{"compound": "Ra2AlAmO5", "space_group": "P21, monoclinic", "method": "r²SCAN", "sizes of spin moments (with spin-orbit coupling, Am) [μB]": 5.09, "net spin moment (with spin-orbit coupling) [μB per formula unit]": 5.84}
{"compound": "BiCrPaO6", "space_group": "P-31c, trigonal", "method": "r²SCAN", "sizes of spin moments (with spin-orbit coupling, Cr) [μB]": 1.65}
{"compound": "Tl3Ca2US6", "space_group": "C2/m, monoclinic", "method": "r²SCAN+rVV10", "sizes of spin moments (with spin-orbit coupling, U) [μB]": 1.11}
{"compound": "Tl3CuCd2F9", "space_group": "C2/m", "method": "r²SCAN+U", "sizes of spin moments (with spin-orbit coupling, Cu) [μB]": 0.81}
{"compound": "Ra2Mn3Sb2O2", "space_group": "I4/mmm, tetragonal", "method": "r²SCAN", "sizes of spin moments (with spin-orbit coupling, Mn) [μB]": 4.14}
{"compound": "KHgPd2F8", "space_group": "P-1, triclinic", "method": "r²SCAN", "sizes of spin moments (with spin-orbit coupling, Pd) [μB]": 0.29, "net spin moment (with spin-orbit coupling) [μB per formula unit]": 0.96}
{"compound": "CeY2Pb7", "space_group": "Cmmm, orthorhombic", "method": "r²SCAN", "sizes of spin moments (with spin-orbit coupling, Ce) [μB]": 1.00, "net spin moment (with spin-orbit coupling) [μB per formula unit]": 1.01}
{"compound": "FeIrCuZn", "space_group": "I-4m2, tetragonal", "method": "r²SCAN", "sizes of spin moments (with spin-orbit coupling, Fe) [μB]": 3.19}
{"compound": "BaMnPoO6", "space_group": "P312, trigonal", "method": "r²SCAN", "sizes of spin moments (with spin-orbit coupling, Mn) [μB]": 2.46}
{"compound": "Sr3OsN3", "space_group": "P63/m, hexagonal", "method": "r²SCAN", "sizes of spin moments (with spin-orbit coupling, Os) [μB]": 0.54, "sizes of spin moments (with spin-orbit coupling, N) [μB]": 0.17}
{"compound": "Tl2CrF5", "space_group": "P4/mmm, tetragonal", "method": "r²SCAN+U", "sizes of spin moments (with spin-orbit coupling, Cr) [μB]": 2.39}
{"compound": "Pu7GeCl12", "space_group": "R-3, rhombohedral", "method": "r²SCAN+U", "sizes of spin moments (with spin-orbit coupling, Ge) [μB]": 0.17, "net spin moment (with spin-orbit coupling) [μB per formula unit]": 39.02}
{"compound": "Cu6IO8Br", "space_group": "Fm-3m, cubic", "method": "r²SCAN", "sizes of spin moments (with spin-orbit coupling, Cu) [μB]": 0.57}
{"compound": "Tl5Ce2Br12", "space_group": "C2/m, monoclinic", "method": "r²SCAN+U", "sizes of spin moments (with spin-orbit coupling, Ce) [μB]": 0.99, "net spin moment (with spin-orbit coupling) [μB per formula unit]": 0.99}
{"compound": "NaTlPuBr6", "space_group": "P-31c, trigonal", "method": "r²SCAN+U", "sizes of spin moments (with spin-orbit coupling, Pu) [μB]": 3.83, "net spin moment (with spin-orbit coupling) [μB per formula unit]": 3.86}
{"compound": "Sr2EuAmO6", "space_group": "P21/c, monoclinic", "method": "r²SCAN", "sizes of spin moments (with spin-orbit coupling, Eu) [μB]": 5.91, "sizes of spin moments (with spin-orbit coupling, Am) [μB]": 3.76, "net spin moment (with spin-orbit coupling) [μB per formula unit]": 9.84}